VAu3Al (P-1); r2SCAN meta-GGA; formation enthalpy -0.26 eV/atom
Cs2NaRhH6 (P-3m1); r2SCAN meta-GGA; formation enthalpy -0.41 eV/atom
RbFe2Cl8 (C2/m); r²SCAN+U+rVV10; formation enthalpy -1.11 eV/atom
LiBi2Cl7 (P-1); r²SCAN+rVV10; formation enthalpy -1.36 eV/atom
CdGaSbTe (I212121); r2SCAN meta-GGA; formation enthalpy -0.32 eV/atom
MoAg (Pmma); r2SCAN meta-GGA; formation enthalpy 0.54 eV/atom
CsScS2 (R-3m); DFT (PBEsol); formation enthalpy -1.75 eV/atom
BaY3Te4 (P63mc); r²SCAN+rVV10; formation enthalpy -1.68 eV/atom